| crystal | space group | method | spectral extent of optical hyperbolicity [eV] | mean interband ε″ (800–2500 nm) |
|---|---|---|---|---|
| ordered Hf₀.₅Ti₁.₅Mn | No. 123 | r²SCAN | 0.00 | 38 |
| GeIrLaO | No. 129 | r²SCAN | 0.38 | 3.7 |
| PaPuGa₆ intermetallic | No. 187 | r²SCAN | 0.00 | 49 |
| Y₅Rh₄Cu intermetallic | No. 123 | r²SCAN | 0.00 | 36 |
| yttrium iridium hydride YIrH₅ | No. 71 | r²SCAN | 1.97 | 0.17 |
| V₂FePt₂ intermetallic | No. 12 | r²SCAN | 0.00 | 49 |
| Ba2Rh2GeSi | P4mm | r2SCAN+rVV10 | 0.01 | 22 |
| TiNb₃Mo intermetallic | No. 8 | r²SCAN | 0.00 | 64 |
| Ca₈Mg₂In intermetallic | No. 44 | r²SCAN | 0.00 | 34 |
| strontium nickel silicide SrNi₆Si₄ | No. 187 | r²SCAN | 0.00 | 38 |
| Y₄MgAg₅ intermetallic | No. 123 | r²SCAN | 0.00 | 29 |
| magnesium palladium silicide MgPd₂Si₂ | No. 69 | r²SCAN | 0.00 | 31 |
| Ba₂Pd₂Al intermetallic | No. 15 | r²SCAN | 0.00 | 35 |
| CaAu2Ge2 | I4/mmm | r²SCAN | 0.44 | 23 |
| LaAu7Ga5 | Imm2 | r²SCAN | 0.00 | 78 |
| BaNiGa intermetallic | No. 12 | r2SCAN+rVV10 | 0.00 | 33 |